Calculated properties

Co2ZnGe2 (P-3m1), on the lattice of Co2SiGe2; PBEsol (remark: without LO-TO splitting); highest-frequency Γ mode without LO–TO splitting: 289 cm-1
RuO2 (Pa-3); GFN1-xTB (tight binding) (remark: without LO-TO splitting); highest-frequency Γ mode without LO–TO splitting: 501 cm-1 [measured: RuO2 (rutile, P42/mnm): highest zone-centre phonon 716 cm⁻¹ (single crystal, B2g, highest of Raman-active modes only, Raman scattering)]
rhombohedral AgFe2IO6 (R3); SevenNet-0 (machine-learned potential) (remark: without LO-TO splitting); highest-frequency Γ mode without LO–TO splitting: 647 cm-1
rhombohedral ZrNb3C3 (R3m); MACE-MPA-0 (machine-learned potential) (remark: without LO-TO splitting); highest-frequency Γ mode without LO–TO splitting: 595 cm-1
LaRu2As2 (I4/mmm); r²SCAN (remark: without LO-TO splitting); highest-frequency Γ mode without LO–TO splitting: 277 cm-1
rhombohedral HgMg2S2Se (R3m); HISS+SOC (remark: without LO-TO splitting); highest-frequency Γ mode without LO–TO splitting: 347 cm-1
rhombohedral Rb2Hf3OF12 (R-3m); r²SCAN (remark: without LO-TO splitting); highest-frequency Γ mode without LO–TO splitting: 680 cm-1
tetragonal Zr5Co (P4/mmm), sheared by +3% between the [100] and [001] axes; r²SCAN (remark: without LO-TO splitting); highest-frequency Γ mode without LO–TO splitting: 206 cm-1
orthorhombic SnGe (Imm2); PBEsol (remark: without LO-TO splitting); highest-frequency Γ mode without LO–TO splitting: 259 cm-1
Cs2SeCl6 (Fm-3m); r2SCAN+rVV10 (remark: without LO-TO splitting); highest-frequency Γ mode without LO–TO splitting: 278 cm-1
stannite copper zinc germanium sulfide; r²SCAN (remark: without LO-TO splitting); highest-frequency Γ mode without LO–TO splitting: 372 cm-1
monoclinic CrCuTe4 (P2/m), -3% biaxial strain parallel to (100); PBEsol (remark: without LO-TO splitting); highest-frequency Γ mode without LO–TO splitting: 259 cm-1
trigonal NbTi5C6 (P-3m1), +3% strain applied along the [0001] axis; GFN1-xTB (tight binding) (remark: without LO-TO splitting); highest-frequency Γ mode without LO–TO splitting: 616 cm-1
α-cesium hydrogen difluoride (I4/mcm); r²SCAN (remark: without LO-TO splitting); highest-frequency Γ mode without LO–TO splitting: 1344 cm-1
monoclinic boron sulfide (P21/c); r2SCAN+rVV10 (remark: without LO-TO splitting); highest-frequency Γ mode without LO–TO splitting: 1041 cm-1
cubic magnesium phosphide; r²SCAN (remark: without LO-TO splitting); highest-frequency Γ mode without LO–TO splitting: 388 cm-1